Simulation summary

Ac3AsSe2 (Immm); r2SCAN+rVV10; cell volume 381.5 Å³; number of atoms in the cell 12
Cs2Ca2BrCl5 (I422, No. 97); r2SCAN+rVV10; cell volume 631.6 Å³; number of formula units Z 2
Li4Cd3ZnP4 (Pmn21, No. 31); r2SCAN meta-GGA; cell volume 427.9 Å³; number of formula units Z 2
CuSbSe (Pnma, No. 62); r2SCANh; cell volume 297.2 Å³; number of atoms in the cell 12
Cu5Pt3Ni2 (P2/m, No. 10); EAM (force field) (remark: doubtful: it relaxed to a cell whose proportions differ from the given one's by over 8%); cell volume (10 atoms) 119.7 Å³; volume per atom 11.97 Å³
Be2(BO3)F (R-3c, No. 167); r2SCAN meta-GGA; cell volume (hexagonal axes, Z = 6) 425.5 Å³
Na2AgTlCl6 (R3, No. 146); r2SCAN+SOC; cell volume (hexagonal axes, 30 atoms) 754.1 Å³
Hf6Al3CN2 (C2/m, No. 12); r2SCAN meta-GGA; cell volume 382.2 Å³; number of atoms in the cell 24; volume per atom 15.92 Å³